First-principles data

MnFeGa (space group Pnma) by r²SCAN → volume 13.2 Å^3/atom
BaNdGaO$_{4}$ (space group No. 19), substitutional Zr impurity at the Nd site by r²SCAN with HSE06 band edges (remark: 4f levels left out) → (+1/-1) charge transition level above the VBM 4.06 eV, (+1/-1) charge transition level below the CBM 1.41 eV
AlAs, pair made of a substitutional O impurity at the As site and a substitutional Si impurity at the Al site by HSE06 → binding energy for Fermi energy at the valence band edge (> 0 is attractive) -0.73 eV, binding energy for Fermi energy at mid-gap (> 0 is attractive) 0.37 eV, binding energy for Fermi energy at the conduction band edge (> 0 is attractive) 1.14 eV, binding energy for neutral defects (> 0 is attractive) 1.79 eV
In$_{3}$AsS$_{3}$ (space group No. 8) by HSE06 + spin-orbit coupling → intrinsic conductivity per unit relaxation time (σ/τ) along the best-conducting principal axis at T = 900 K 0.0049 ×10¹⁸ per Ω m s, second-largest eigenvalue of the σ/τ tensor at zero doping and 900 K 0.0029 ×10¹⁸ per Ω m s, undoped electrical conductivity normalised by relaxation time τ (third principal axis, 900 K) 0.0021 ×10¹⁸ per Ω m s
Ni$_{3}$GeS (space group No. 26) by r²SCAN → worst-axis ρ$_{0λ}$ 35.6 ×10⁻¹⁶ Ω m²
RhIr$_{7}$ (space group No. 225) by GFN1-xTB (tight binding) → lowest q = 0 optical phonon frequency ν$_{opt}$ (minus sign if imaginary) 88.60 cm⁻¹
TlInRe$_{2}$O$_{8}$ (space group No. 164) by r²SCAN → principal component of the electric field gradient at the thallium site -11.1 ×10²¹ V/m², asymmetry parameter η of the Tl EFG tensor 0.00, principal component of the electric field gradient at the indium site -3.27 ×10²¹ V/m², asymmetry parameter η of the In EFG tensor 0.00, magnitude of e²qQ/h at the In site 61.0 MHz, highest nuclear quadrupole resonance frequency of indium 10.2 MHz
La$_{2}$Ni$_{8}$P (space group No. 38) by r²SCAN → lanthanum 5d density of states at the Fermi energy per eV per lanthanum atom 0.34, lanthanum 4f density of states at the Fermi energy per eV per lanthanum atom 0.045, nickel 3d density of states at the Fermi energy per eV per nickel atom 0.64, phosphorus 3p density of states at the Fermi energy per eV per phosphorus atom 0.30